{"compound": "tetragonal Ba2MgGa4Al3", "space_group": "P-4m2", "method": "DFT-r2SCAN", "single-crystal elastic constant C11 [GPa]": 88.7, "single-crystal elastic constant C12 [GPa]": 27.9, "single-crystal elastic constant C13 [GPa]": 35.4, "single-crystal elastic constant C33 [GPa]": 90.2, "single-crystal elastic constant C44 [GPa]": 45.7, "single-crystal elastic constant C66 [GPa]": 39.1}
{"compound": "orthorhombic dimanganese boride", "method": "DFT-r2SCAN", "remark": "without LO-TO splitting", "highest-frequency Γ mode without LO–TO splitting [cm-1]": 634}
{"compound": "rhombohedral Ga7Se10", "space_group": "R32", "system": "phosphorus substituting for selenium, site 18f at 0.03 0.47 0.39, in the growth that favours it most", "method": "r²SCAN+rVV10 with HSE06 band edges", "formation energy E_f of the defect with charge +1 for a Fermi level at the top of the valence band [eV]": 0.87, "formation energy E_f of the defect with charge -1 for a Fermi level at the top of the valence band [eV]": 1.88}
{"compound": "tetragonal Ta6VPd", "space_group": "I4/mmm", "method": "DFT-r2SCAN", "Vzz(V) [×10²¹ V/m²]": -6.73, "asymmetry parameter η of the V EFG tensor": 0.04, "V NQCC (absolute value) [MHz]": 8.46, "max. NQR freq. (V) [MHz]": 1.81, "Vzz(Pd) [×10²¹ V/m²]": -1.41, "asymmetry parameter η of the Pd EFG tensor": 0.03}
{"compound": "monoclinic Ag2NiMnO4", "space_group": "P2/m", "method": "r²SCAN+U", "hole effective mass along [010] [m0]": 0.69, "m*h,a [m0]": 1.5, "mh* (⊥ ab plane) [m0]": 43}
{"compound": "chalcopyrite zinc tin nitride", "system": "valence-band holes", "method": "HSE06 + SOC", "S (600 K, doping 1e+18 cm⁻³) [μV K⁻¹]": 708, "S (600 K, doping 1e+19 cm⁻³) [μV K⁻¹]": 510, "S (600 K, doping 1e+20 cm⁻³) [μV K⁻¹]": 314, "S (600 K, doping 1e+21 cm⁻³) [μV K⁻¹]": 137}
{"compound": "trigonal Fe2Co3Ge", "space_group": "P-3m1", "method": "DFT-r2SCAN", "shortest Fe–Co distance [Å]": 2.44, "shortest Co–Ge distance [Å]": 2.47}
{"compound": "trigonal SrZnVF6", "space_group": "P312", "method": "r²SCAN+U", "net magnetization [μB/atom]": 0.33}
{"compound": "MnAlCrO4 spinel", "space_group": "Imma", "system": "at 600 K", "method": "r²SCAN+U", "median mean free path Λ of thermal energy carriers [nm]": 37, "median phonon group velocity (heat-carrying modes) [km s⁻¹]": 4.2, "median lifetime of the phonons responsible for heat conduction [ps]": 7.7}
{"compound": "Nb2Se (100)/Nd2O3 (0001)", "method": "r²SCAN+rVV10 with HSE06 band edges", "remark": "this method failed a lab check: a barrier's change between two metals on one substrate; 4f levels left out", "electron injection barrier [eV]": 1.37, "hole injection barrier [eV]": 3.91}
{"compound": "CuInSeS", "space_group": "Cc", "method": "DFT-r2SCAN", "rms atomic displacement of copper per Cartesian direction at 0 K [Å]": 0.055, "rms atomic displacement of indium per Cartesian direction at 0 K [Å]": 0.041, "rms atomic displacement of selenium per Cartesian direction at 0 K [Å]": 0.043, "rms atomic displacement of sulfur per Cartesian direction at 0 K [Å]": 0.051}
{"compound": "monoclinic Ba2Np3S8", "space_group": "C2/m", "method": "r²SCAN+rVV10", "effective hole mass along a direction 7° from the a axis [m0]": 6.1, "hole effective mass along [010] [m0]": 7.5, "mh at 7° to the (001) plane normal [m0]": 13}